Computed values

Crystal	Symmetry	Method	Neel temperature [K]	Mean field temperature [K]	Curie Weiss temperature [K]
MnV2O5	Cmcm	r2SCAN+U	116	348	94